Simulation summary

- monoclinic ordered Ga0.4Al0.6As (space group Cm): DFT (PBEsol) (remark: doubtful: it relaxed to a cell whose proportions differ from the given one's by over 8%) conventional cell volume 456.7 Å³, number of atoms in the cell 20
- TlPd2Se3 (space group P-3m1): r2SCAN+rVV10 unit-cell volume (12 atoms) 271.6 Å³, volume per atom 22.63 Å³